DFT results

With r2SCAN meta-GGA, we obtain for Bi3 K1 Li2 S6 (C2/m, monoclinic) an energy above hull of 28 meV/atom, a cohesive energy of 3.23 eV/atom, a density of 4.98 g/cm³ and a formation energy with spin-orbit coupling of -0.763 eV/atom.